Calculated properties

the RPA on the spins' coupling (on r2SCAN+U's orbitals) predicts that LiCrGe2O6 in C2/c, no. 15 (remark: too small to rank the orders) has a FM stabilisation energy in the random-phase approximation (RPA) of 0.0 meV per magnetic atom.